{"compound": "Cd2HgTe3", "space_group": "Cmc21", "system": "indium-for-cadmium substitution, defect formation energy minimized over growth conditions", "method": "r²SCAN+rVV10 with HSE06 band edges", "defect formation energy at the valence band maximum (q = +1) [eV]": -0.52, "defect formation energy at the valence band maximum (q = 0) [eV]": 0.54, "defect formation energy at the valence band maximum (q = -1) [eV]": 2.10}
{"compound": "NaW2O5(AsO4)", "space_group": "P212121", "system": "As vacancy, in the growth that favours it most", "method": "r²SCAN with HSE06 band edges", "remark": "further charges may be stable", "defect formation energy at the valence band maximum (q = +1) [eV]": 4.29, "defect formation energy at the valence band maximum (q = 0) [eV]": 5.65, "defect formation energy at the valence band maximum (q = -1) [eV]": 7.26, "defect formation energy at the valence band maximum (q = -2) [eV]": 9.31, "defect formation energy at the valence band maximum (q = -3) [eV]": 11.54}
{"compound": "KCaF3", "space_group": "Pnma", "system": "F vacancy, site 4c at 0.47 0.25 0.58, in the growth that favours it most", "method": "r²SCAN with HSE06 band edges", "defect formation energy at the valence band maximum (q = +1) [eV]": -5.86, "defect formation energy at the valence band maximum (q = 0) [eV]": 0.99, "defect formation energy at the valence band maximum (q = -1) [eV]": 9.43}
{"compound": "tungstic oxide", "space_group": "P21/c", "system": "chlorine-for-oxygen substitution, Wyck. 4e, frac. coords 0.25 0.18 0.49, defect's lowest-energy growth limit", "method": "r²SCAN with HSE06 band edges", "remark": "further charges may be stable", "defect formation energy at the valence band maximum (q = +1) [eV]": -1.48}
{"compound": "MgSnO3", "space_group": "R3c", "system": "Sb on Sn's site, in the growth that favours it most", "method": "r²SCAN with HSE06 band edges", "remark": "further charges may be stable", "defect formation energy at the valence band maximum (q = +1) [eV]": -3.18, "defect formation energy at the valence band maximum (q = -1) [eV]": 5.48}
{"compound": "orthorhombic barium digermanide", "system": "germanium vacancy defect, 4c site at fractional coordinates (0.42, 0.25, 0.59), growth optimized for forming this defect", "method": "r²SCAN with HSE06 band edges", "defect formation energy at the valence band maximum (q = +2) [eV]": 0.28, "defect formation energy at the valence band maximum (q = +1) [eV]": 0.34, "defect formation energy at the valence band maximum (q = 0) [eV]": 0.70, "defect formation energy at the valence band maximum (q = -1) [eV]": 1.71, "defect formation energy at the valence band maximum (q = -2) [eV]": 2.82}
{"compound": "3C-carborundum", "space_group": "F-43m", "system": "nitrogen-for-carbon substitution, defect formation energy minimized over growth conditions", "method": "r²SCAN with HSE06 band edges", "remark": "further charges may be stable", "defect formation energy at the valence band maximum (q = +1) [eV]": -1.34, "defect formation energy at the valence band maximum (q = 0) [eV]": 0.85}
{"compound": "Bi2La4O9", "space_group": "P1", "system": "dysprosium-for-lanthanum substitution, Wyckoff site 1a, (x, y, z) = (0, 0, 0), atomic chemical potentials minimizing the defect formation energy", "method": "r²SCAN with HSE06 band edges", "remark": "further charges may be stable", "defect formation energy at the valence band maximum (q = 0) [eV]": 0.18}
{"compound": "ordered Cd0.25Zn0.75Te", "space_group": "P-43m", "system": "fluorine-for-tellurium substitution, defect formation energy minimized over growth conditions", "method": "r²SCAN+rVV10 with HSE06 band edges", "defect formation energy at the valence band maximum (q = +1) [eV]": 0.81, "defect formation energy at the valence band maximum (q = 0) [eV]": 2.23, "defect formation energy at the valence band maximum (q = -1) [eV]": 3.04, "defect formation energy at the valence band maximum (q = -2) [eV]": 5.49, "defect formation energy at the valence band maximum (q = -3) [eV]": 7.56}
{"compound": "CuAu-ordered GaSb0.5As0.5", "space_group": "P-4m2", "system": "hydrogen interstitial, defect formation energy minimized over growth conditions", "method": "r²SCAN+rVV10 with HSE06 band edges", "defect formation energy at the valence band maximum (q = +1) [eV]": 1.54, "defect formation energy at the valence band maximum (q = -1) [eV]": 2.47}
{"compound": "Cu2HgSiTeS3", "space_group": "Cm", "system": "La on Hg's site, in the growth that favours it most", "method": "r²SCAN with HSE06 band edges", "remark": "further charges may be stable", "defect formation energy at the valence band maximum (q = +1) [eV]": -0.01, "defect formation energy at the valence band maximum (q = -1) [eV]": 2.20}
{"compound": "Cl3I2Ta", "space_group": "P-1", "system": "oxygen-for-chlorine substitution, 2i, frac. coords. 0.1 0.78 0.61, atomic μ fixed by the host's decomposition phases", "method": "r²SCAN+rVV10 with HSE06 band edges", "defect formation energy at the valence band maximum (q = +1) [eV]": 1.57, "defect formation energy at the valence band maximum (q = 0) [eV]": 1.79, "defect formation energy at the valence band maximum (q = -1) [eV]": 2.92}